Computed values

C5MoTi3V in Cm, monoclinic was studied in r2SCAN+SOC, where its cell volume (20 atoms) equals 197.5 Å³ and its volume per atom equals 9.873 Å³.
Within PBE0-1/3, BaO2 in Cmcm (remark: doubtful: the cell may not be fully relaxed) is found to have a unit cell volume (Z = 4) of 244.1 Å³.
L12 Fe3Ge was studied in r2SCAN, where its unit cell volume equals 49.16 Å³ and its number of atoms in the cell equals 4.
OY in R-3m, rhombohedral was studied in r2SCAN, where its cell volume (hexagonal axes) equals 216.8 Å³, its number of formula units Z equals 6 and its volume per atom equals 18.07 Å³.
Within r2SCAN+rVV10, Ba2IrNSe in P4/mmm, tetragonal is found to have a volume of the conventional unit cell (5 atoms) of 124.3 Å³.
Within PET-OMAD-S (machine-learned potential), Sr3P2 in P-3m1 is found to have a unit cell volume of 148.0 Å³ and a number of atoms in the cell of 5.
Within HSE06+D3, BHSe in P63mc is found to have a volume of the conventional unit cell (Z = 2) of 82.74 Å³.
Ti5Ir in Cmmm was studied in HISS, where its cell volume (Z = 2) equals 192.2 Å³.
Cu2La3Sn4 in C2/m, monoclinic was studied in r2SCAN+rVV10, where its unit cell volume equals 474.1 Å³ and its number of formula units Z equals 2.
Within PBEsol, Ba2O6SbTa in P4/mmm, tetragonal is found to have a unit cell volume (10 atoms) of 148.9 Å³.
In2NP in P3m1, trigonal was studied in HSEsol, where its cell volume equals 157.4 Å³ and its number of atoms in the cell equals 8.
Within HSE06, CuV5 in P2/m, monoclinic is found to have a unit cell volume (Z = 1) of 77.47 Å³.